DFT results

[r²SCAN] monoclinic Sc2Se3 [C2/m, #12], at 300 K: median free path (heat carriers) = 37 nm, median speed (heat carriers) = 2.4 km/s, median lifetime (heat carriers) = 14 ps
[r²SCAN] orthorhombic BeSiN2, at 600 K: median free path (heat carriers) = 50 nm, median speed (heat carriers) = 6.5 km/s, median lifetime (heat carriers) = 7.3 ps
[r²SCAN] triclinic CeHf7O16 [P1, #1], at 600 K: median free path (heat carriers) = 23 nm, median speed (heat carriers) = 2.9 km/s, median lifetime (heat carriers) = 7.4 ps
[r²SCAN] Heusler Fe2TiGe, at 300 K: median free path (heat carriers) = 41 nm, median speed (heat carriers) = 3.0 km/s, median lifetime (heat carriers) = 15 ps
[r²SCAN] layered perovskite LiLaTiO4, at 600 K: median free path (heat carriers) = 4.2 nm, median speed (heat carriers) = 3.2 km/s, median lifetime (heat carriers) = 1.6 ps
[r²SCAN] KSrNb2O6F [Immm], at 300 K: median free path (heat carriers) = 5.6 nm, median speed (heat carriers) = 3.0 km/s, median lifetime (heat carriers) = 2.4 ps
[r2SCAN+U] trigonal MgMnTeO6 [P-31c, #163], at 300 K: median free path (heat carriers) = 52 nm, median speed (heat carriers) = 3.7 km/s, median lifetime (heat carriers) = 11 ps
[r2SCAN+rVV10] rhombohedral Ag3Bi3MnSe8 [R-3m, #166], at 300 K: median free path (heat carriers) = 4.7 nm, median speed (heat carriers) = 1.4 km/s, median lifetime (heat carriers) = 3.2 ps
[r²SCAN] BaGa2O3S [Imm2], at 300 K: median free path (heat carriers) = 25 nm, median speed (heat carriers) = 2.5 km/s, median lifetime (heat carriers) = 8.1 ps
[r²SCAN] rhombohedral RbEuO2 [R-3m, #166], at 300 K: median free path (heat carriers) = 18 nm, median speed (heat carriers) = 2.3 km/s, median lifetime (heat carriers) = 8.2 ps
[r²SCAN] Na2PbO2 [Pbcn], at 300 K: median free path (heat carriers) = 16 nm, median speed (heat carriers) = 1.6 km/s, median lifetime (heat carriers) = 7.6 ps
[r²SCAN] Ba3PdSn2O9 [P-3m1], at 300 K: median free path (heat carriers) = 3.6 nm, median speed (heat carriers) = 3.0 km/s, median lifetime (heat carriers) = 1.6 ps
[r²SCAN] CuAlTeSe [Cc], at 600 K: median free path (heat carriers) = 70 nm, median speed (heat carriers) = 2.3 km/s, median lifetime (heat carriers) = 27 ps
[r²SCAN] SrVO3Cl [Pnma], at 300 K: median free path (heat carriers) = 3.7 nm, median speed (heat carriers) = 2.6 km/s, median lifetime (heat carriers) = 1.7 ps
[r²SCAN] gamma0-Li2MgSiO4, at 600 K: median free path (heat carriers) = 21 nm, median speed (heat carriers) = 4.2 km/s, median lifetime (heat carriers) = 4.8 ps
[r2SCAN+rVV10] tetragonal ZnInAlTe4 [I-4, #82], at 600 K: median free path (heat carriers) = 45 nm, median speed (heat carriers) = 1.8 km/s, median lifetime (heat carriers) = 24 ps
[r²SCAN] orthorhombic Mg2ZnSe2S [Cmc2_1, #36], at 600 K: median free path (heat carriers) = 63 nm, median speed (heat carriers) = 2.2 km/s, median lifetime (heat carriers) = 26 ps
[r²SCAN] La3CuSiS7 [P63], at 300 K: median free path (heat carriers) = 51 nm, median speed (heat carriers) = 2.5 km/s, median lifetime (heat carriers) = 20 ps
[r²SCAN] Sr2ZnAsN [P21/m], at 600 K: median free path (heat carriers) = 12 nm, median speed (heat carriers) = 2.3 km/s, median lifetime (heat carriers) = 4.9 ps
[r²SCAN] tetragonal GeSi2As4 [I-42m, #121], at 600 K: median free path (heat carriers) = 43 nm, median speed (heat carriers) = 2.3 km/s, median lifetime (heat carriers) = 19 ps
[r²SCAN] hexagonal YAgO2 [P6_3/mmc, #194], at 600 K: median free path (heat carriers) = 27 nm, median speed (heat carriers) = 3.2 km/s, median lifetime (heat carriers) = 8.2 ps
[r2SCAN+rVV10] chalcopyrite ZnSnAs2 [I-42d], at 300 K: median free path (heat carriers) = 240 nm, median speed (heat carriers) = 2.3 km/s, median lifetime (heat carriers) = 99 ps
[r²SCAN] rhombohedral Cu2MnCr3Se8 [R-3m, #166], at 600 K: median free path (heat carriers) = 43 nm, median speed (heat carriers) = 2.2 km/s, median lifetime (heat carriers) = 16 ps
[r2SCAN+U] triclinic Ca3Mg2Fe(CO3)6 [P-1, #2], at 300 K: median free path (heat carriers) = 19 nm, median speed (heat carriers) = 3.4 km/s, median lifetime (heat carriers) = 4.6 ps
[r2SCAN+rVV10] La2OTe2 [Ibam], at 600 K: median free path (heat carriers) = 10 nm, median speed (heat carriers) = 1.9 km/s, median lifetime (heat carriers) = 4.5 ps
[r2SCAN+rVV10] tetragonal AgGaSiSe4 [I-4, #82], at 300 K: median free path (heat carriers) = 55 nm, median speed (heat carriers) = 1.8 km/s, median lifetime (heat carriers) = 27 ps
[r2SCAN+rVV10] orthorhombic Ca3SbP [Pnma, #62], at 300 K: median free path (heat carriers) = 3.7 nm, median speed (heat carriers) = 2.0 km/s, median lifetime (heat carriers) = 2.1 ps
[r²SCAN] FeIr3 [Pm-3m], at 300 K: median free path (heat carriers) = 17 nm, median speed (heat carriers) = 2.3 km/s, median lifetime (heat carriers) = 8.6 ps
[r2SCAN+U] monoclinic Ca2W3O8 [Cm, #8], at 300 K: median free path (heat carriers) = 70 nm, median speed (heat carriers) = 3.0 km/s, median lifetime (heat carriers) = 20 ps
[r²SCAN] monoclinic Sr2CaAl2P4 [C2/m, #12], at 300 K: median free path (heat carriers) = 20 nm, median speed (heat carriers) = 2.8 km/s, median lifetime (heat carriers) = 7.3 ps
[r²SCAN] Ti3VN4 [Pm-3m], at 300 K: median free path (heat carriers) = 290 nm, median speed (heat carriers) = 5.1 km/s, median lifetime (heat carriers) = 51 ps
[r²SCAN] double perovskite Sr2DyRuO6, at 600 K: median free path (heat carriers) = 11 nm, median speed (heat carriers) = 2.8 km/s, median lifetime (heat carriers) = 3.5 ps